Simulation summary

compound; symmetry; system; functional; remark; result
rhombohedral Sc4RhAu2Ga; No. 166; at 6 GPa; PBEsol+DMFT; -; "largest lasting magnetic moment of any d shell in the paramagnetic regime 0.030 μB; largest instantaneous d-shell magnetic moment 1.174 μB; ratio of the quasiparticle effective mass to the band mass 1.008"
SnVS4; P2/m; -; PBEsol+DMFT; -; "largest lasting magnetic moment of any d shell in the paramagnetic regime 0.769 μB; largest instantaneous d-shell magnetic moment 1.881 μB; ratio of the quasiparticle effective mass to the band mass 1.658"
Cr3Si; Pm-3n; -; PBEsol+DMFT; -; "largest lasting magnetic moment of any d shell in the paramagnetic regime 0.145 μB; largest instantaneous d-shell magnetic moment 1.917 μB; ratio of the quasiparticle effective mass to the band mass 1.240"
FeB-type TiSi; Pnma; +3% shear strain between [010] and [001]; PBEsol+DMFT; -; "largest lasting magnetic moment of any d shell in the paramagnetic regime 0.076 μB; largest instantaneous d-shell magnetic moment 1.638 μB; ratio of the quasiparticle effective mass to the band mass 1.138"
trigonal Co2BiO6; No. 162; (11-20) face, film thickness 4.9 Å; PBEsol+DMFT; -; "largest lasting magnetic moment of any d shell in the paramagnetic regime 0.933 μB; largest instantaneous d-shell magnetic moment 1.734 μB; ratio of the quasiparticle effective mass to the band mass 2.547"
cubic Cr6AlP; No. 200; -; PBEsol+DMFT; -; "largest lasting magnetic moment of any d shell in the paramagnetic regime 0.158 μB; largest instantaneous d-shell magnetic moment 1.967 μB"
Ca2Nb3O8; C2/m; Sb substituting for Nb (site 2 of 2), 1 in 6; PBEsol+DMFT; -; "largest lasting magnetic moment of any d shell in the paramagnetic regime 0.335 μB; largest instantaneous d-shell magnetic moment 1.494 μB"
monoclinic Li2MnZrSe4; No. 10; point defect Zr_Li^× (site 1 of 2), cell size N_atoms = 32; PBEsol+DMFT; not the ground state; "largest lasting magnetic moment of any d shell in the paramagnetic regime 4.453 μB; largest instantaneous d-shell magnetic moment 4.498 μB"